Simulation summary

## Pb2MgS3 in P-3m1
PBEsol results
energy of formation: -0.8 eV/atom

## NaLuHgF₆ in No. 190
PBE0 results
energy of formation: -3.0 eV/atom

## Mn₂PdO₄ in No. 14
r2SCAN+rVV10 results
energy of formation: -1.6 eV/atom

## LiRaPo₃ in No. 63
r2SCAN+rVV10 results
energy of formation: -1.0 eV/atom